amorphous Hf58Al42 oxynitride with 7% N | r2SCAN+rVV10 (remark: a learned potential made the glass) | mass density ρ_m: 7.42 g cm⁻³
Mo3Se4S2 in P3m1 | r2SCAN+rVV10 | crystallographic density D_x: 6.05 g cm⁻³
La4O4(O2)3 in C2/m, spin-paired calculation | r2SCAN+rVV10 | crystallographic density D_x: 5.74 g cm⁻³ | cohesive energy: 5.91 eV per atom
Ti3Te in Pm-3n | r2SCAN | crystallographic density D_x: 6.45 g cm⁻³